DFT results

At the r²SCAN level, Rb3Ag2F6 (I4/mmm, tetragonal) shows a L* value of 20, a CIELAB a* (+ red, − green) of 10, a b* of 5 and a C* value in CIELAB color space of 11.
According to r²SCAN, Ba2SrGe2 (C2/c, monoclinic) has a L* value of 71, a CIELAB a* (+ red, − green) of 0.00, a b* of -8 and a C* value in CIELAB color space of 8.
According to r²SCAN, Y2SnC (R-3m, rhombohedral) has a L* value of 75, a CIELAB a* (+ red, − green) of -2, a b* of 6 and a C* value in CIELAB color space of 6.
According to r²SCAN, YAu2Sn (P63/mmc, hexagonal) has a L* value of 77, a CIELAB a* (+ red, − green) of 3, a b* of 0.00 and a C* value in CIELAB color space of 3.
At the r²SCAN level, V2C (divanadium carbide) (Pnma, orthorhombic) shows a L* value of 80, a CIELAB a* (+ red, − green) of 0.00, a b* of 1 and a C* value in CIELAB color space of 1.
According to r²SCAN, La4PdAgAu2 (R-3m, rhombohedral) has a L* value of 78, a CIELAB a* (+ red, − green) of -6, a b* of 11 and a C* value in CIELAB color space of 12.
According to r²SCAN, Mg2ZrZn3 (P4/mmm) has a L* value of 82, a CIELAB a* (+ red, − green) of 1, a b* of -1 and a C* value in CIELAB color space of 1.
According to r²SCAN, Sc2ZnGa3 (P3m1, trigonal) has a L* value of 78, a CIELAB a* (+ red, − green) of 2, a b* of 3 and a C* value in CIELAB color space of 4.
At the r²SCAN level, BaPd2H4 (I41/a, tetragonal) shows a L* value of 64, a CIELAB a* (+ red, − green) of 12, a b* of 7 and a C* value in CIELAB color space of 14.
At the r²SCAN level, CaLaNiPd (Amm2) shows a L* value of 78, a CIELAB a* (+ red, − green) of -2, a b* of 2 and a C* value in CIELAB color space of 2.
At the r²SCAN level, La2TiIr4Ga3 (P-4m2, tetragonal) shows a L* value of 76, a CIELAB a* (+ red, − green) of -1, a b* of -2 and a C* value in CIELAB color space of 2.
According to r²SCAN, ZrRh5Al4 (P4/mmm, tetragonal) has a L* value of 76, a CIELAB a* (+ red, − green) of 5, a b* of 4 and a C* value in CIELAB color space of 6.